At the PET-OMat-S (machine-learned potential) level, MgZnPbVO6 (R3) shows a cell volume V (hexagonal axes, Z = 3) of 365.7 Å³. At the DFT-r2SCAN level, LaBaO2Br (I4mm) shows a unit cell volume of 241.4 Å³ and a number of formula units Z of 2.